| Compound | Symmetry | Method | Result |
|---|---|---|---|
| BaCa2RhO5 | Immm, #71 | r²SCAN | 5p-projected electron count per Ba site in the occupied bands 5.9; DOS-weighted average of E − E_VBM over occupied Ba 5p states -11.64 eV; 4d-projected electron count per Rh site in the occupied bands 7.0; DOS-weighted average of E − E_VBM over occupied Rh 4d states -3.50 eV; 2p-projected electron count per O site in the occupied bands 5.2; DOS-weighted average of E − E_VBM over occupied O 2p states -2.70 eV |
| AgBi2SbTe4 | P2/m | r2SCAN+rVV10 | 5p-projected electron count per Te site in the occupied bands 4.3; occupied Te 5p band centre relative to E_F -3.42 eV |
| Zn4Ga4Al3 | P-1, #2 | r²SCAN | 3d-projected electron count per Zn site in the occupied bands 9.9; occupied Zn 3d band centre relative to E_F -7.86 eV; 4s-projected electron count per Ga site in the occupied bands 1.2; occupied Ga 4s band centre relative to E_F -6.03 eV; 4p-projected electron count per Ga site in the occupied bands 2.3; occupied Ga 4p band centre relative to E_F -4.18 eV |
| La2CoRu2 | Immm | r²SCAN | 5d-projected electron count per La site in the occupied bands 2.2; occupied La 5d band centre relative to E_F -2.18 eV; 4f-projected electron count per La site in the occupied bands 0.2; occupied La 4f band centre relative to E_F -1.59 eV; 3d-projected electron count per Co site in the occupied bands 7.6; occupied Co 3d band centre relative to E_F -2.84 eV |
| PuIn3 | Pm-3m | r²SCAN | 6d-projected electron count per Pu site in the occupied bands 2.7; occupied Pu 6d band centre relative to E_F -2.52 eV; 5f-projected electron count per Pu site in the occupied bands 5.5; occupied Pu 5f band centre relative to E_F -0.66 eV; 5s-projected electron count per In site in the occupied bands 1.0; occupied In 5s band centre relative to E_F -5.21 eV |
| CaRuSn2 | Cmcm, #63 | r²SCAN | 4d-projected electron count per Ru site in the occupied bands 7.7; occupied Ru 4d band centre relative to E_F -1.81 eV; 5s-projected electron count per Sn site in the occupied bands 1.5; occupied Sn 5s band centre relative to E_F -7.57 eV; 5p-projected electron count per Sn site in the occupied bands 2.9; occupied Sn 5p band centre relative to E_F -2.90 eV |
| BaMg6Ga4 | P-6m2 | r²SCAN | 5p-projected electron count per Ba site in the occupied bands 6.0; occupied Ba 5p band centre relative to E_F -14.03 eV; 4s-projected electron count per Ga site in the occupied bands 1.6; occupied Ga 4s band centre relative to E_F -6.31 eV; 4p-projected electron count per Ga site in the occupied bands 3.4; occupied Ga 4p band centre relative to E_F -2.31 eV |
| Ho2Ni2Pb | Cmmm | r²SCAN | 6p-projected electron count per Pb site in the occupied bands 2.9; occupied Pb 6p band centre relative to E_F -2.52 eV |
| ScHfCu2Ge2 | P3m1 | r²SCAN | 3d-projected electron count per Sc site in the occupied bands 2.0; occupied Sc 3d band centre relative to E_F -2.54 eV; 5d-projected electron count per Hf site in the occupied bands 3.2; occupied Hf 5d band centre relative to E_F -3.08 eV; 3d-projected electron count per Cu site in the occupied bands 9.7; occupied Cu 3d band centre relative to E_F -4.03 eV |
| V2MoSiO6 | P1, #1 | r2SCAN+U | 3d-projected electron count per V site in the occupied bands 3.3; DOS-weighted average of E − E_VBM over occupied V 3d states -2.17 eV; 4d-projected electron count per Mo site in the occupied bands 4.2; DOS-weighted average of E − E_VBM over occupied Mo 4d states -4.00 eV; 3p-projected electron count per Si site in the occupied bands 0.8; DOS-weighted average of E − E_VBM over occupied Si 3p states -7.71 eV |
| SmOF | R-3m, #166 | r²SCAN | 5d-projected electron count per Sm site in the occupied bands 1.1; DOS-weighted average of E − E_VBM over occupied Sm 5d states -2.41 eV; 2p-projected electron count per O site in the occupied bands 4.9; DOS-weighted average of E − E_VBM over occupied O 2p states -1.10 eV; 2p-projected electron count per F site in the occupied bands 5.6; DOS-weighted average of E − E_VBM over occupied F 2p states -3.89 eV |
| SrMg11Zn | C2/m, #12 | r²SCAN | 3d-projected electron count per Zn site in the occupied bands 10; occupied Zn 3d band centre relative to E_F -7.42 eV |
| K2NaV5O14·5H2O | P-1, #2 | r²SCAN | 3p-projected electron count per K site in the occupied bands 6.0; DOS-weighted average of E − E_VBM over occupied K 3p states -10.91 eV; 3d-projected electron count per V site in the occupied bands 2.9; DOS-weighted average of E − E_VBM over occupied V 3d states -3.14 eV; 2p-projected electron count per O site in the occupied bands 4.8; DOS-weighted average of E − E_VBM over occupied O 2p states -2.33 eV |
| Ba2Zn3Al5 | P-4m2, #115 | r²SCAN | 5p-projected electron count per Ba site in the occupied bands 5.9; occupied Ba 5p band centre relative to E_F -13.31 eV; 3d-projected electron count per Zn site in the occupied bands 10; occupied Zn 3d band centre relative to E_F -7.28 eV; 3p-projected electron count per Al site in the occupied bands 2.6; occupied Al 3p band centre relative to E_F -2.59 eV |
| Rb2AgHgCl6 | P2_1/c, #14 | r2SCAN+rVV10 | 4p-projected electron count per Rb site in the occupied bands 6.0; DOS-weighted average of E − E_VBM over occupied Rb 4p states -9.49 eV; 4d-projected electron count per Ag site in the occupied bands 9.5; DOS-weighted average of E − E_VBM over occupied Ag 4d states -3.39 eV; 5d-projected electron count per Hg site in the occupied bands 9.9; DOS-weighted average of E − E_VBM over occupied Hg 5d states -6.19 eV |
| C4H12O3P2 | C2/c, #15 | r2SCAN+rVV10 | 2p-projected electron count per C site in the occupied bands 3.6; DOS-weighted average of E − E_VBM over occupied C 2p states -3.70 eV; 1s-projected electron count per H site in the occupied bands 0.7; DOS-weighted average of E − E_VBM over occupied H 1s states -4.83 eV; 3p-projected electron count per P site in the occupied bands 1.6; DOS-weighted average of E − E_VBM over occupied P 3p states -5.07 eV |